1. (11$\bar{2}$) MgCr$_{3}$O$_{9}$ surface (Cc, No. 9), O-terminated, with O, half a plane of O and CrO beneath, from the bulk band edges: hybrid DFT (HSE06) surface electron affinity 6.07 eV
2. barium phosphide (Ba$_{3}$P$_{2}$) (I$\bar{4}$2d, No. 122), (110) face, terminated by half a plane of Ba, with Ba$_{2}$P$_{2}$, P, Ba, 2 P, Ba, P, Ba$_{2}$P$_{2}$, 6 Ba and Ba$_{2}$P$_{2}$ beneath, from the bulk band edges: r2SCAN+rVV10 surface electron affinity 2.25 eV
3. SrInP (Pnma), (100) surface, 3.7 Å film: DFT-PBEsol surface electron affinity 3.24 eV
4. strontium aluminate (SrAl$_{2}$O$_{4}$) (C2, No. 5), (001) face, O-terminated, with Sr beneath, from the bulk band edges: DFT (r2SCAN) surface electron affinity 1.14 eV
5. CsLi2Sb (Pmmn), (100) surface, 4.8 Å film: DFT (r2SCAN) surface electron affinity 1.51 eV